DFT results

| Formula | Symmetry | Theory | Remark | Magnetic moment per formula unit [μB] |
|---|---|---|---|---|
| Mn3Si | #221 | r2SCAN | - | 7.26 |
| Mn2HfWO8 | Cmmm | PBEsol | other calculations of this phase find no net moment | 8.00 |
| Zr3Pd4Ge4 | Immm | r2SCAN | - | 0.00 |
| NiGe2 | Pnnm | r2SCAN | - | 0.00 |